Simulation summary

When Zr replacing Y in YCuSe$_2$ [P2/m] (Wyck. 1f, x/a = 0, y/b = 0.5, z/c = 0.5) is calculated with HSE06, the transition level above valence band (+1/0) is 1.33 eV and the transition level below conduction band (+1/0) is 0.28 eV.
When a Sb-site vacancy in OsSbSe [P2$_1$/c] is calculated with DD-RSH-CAM, the transition level above valence band (0/-1) is 0.67 eV, the transition level below conduction band (0/-1) is 0.95 eV, the transition level above valence band (-1/-2) is 1.02 eV, the transition level below conduction band (-1/-2) is 0.61 eV, the transition level above valence band (-2/-3) is 1.34 eV and the transition level below conduction band (-2/-3) is 0.29 eV.
We ran r²SCAN+rVV10 with HSE06 band edges on As replacing Ge in ordered GeTe$_{0.5}$Se$_{0.5}$ [R3m] (Wyckoff position 3a (0, 0, 0.17)) and found that its transition level above valence band (0/-1) is 0.01 eV and its transition level below conduction band (0/-1) is 0.44 eV.
We ran DD-RSH-CAM on a native Cu interstitial in sulvanite Cu$_3$VS$_4$ [P$\bar{4}$3m] and found that its transition level above valence band (+1/0) is 0.86 eV and its transition level below conduction band (+1/0) is 1.80 eV.